Calculated properties

Task: estimate the DFT (LDA) result for YSc2N3 [C2/m].
Answer: unit cell volume 286.6 Å³, number of formula units Z 4 and volume per atom 11.94 Å³